Computed values

diffusion Monte Carlo on cohesion (with LDA's fixed nodes) predicts that K3BrCl2 in P-3m1 has a DMC cohesive energy of 3.29 eV atom⁻¹.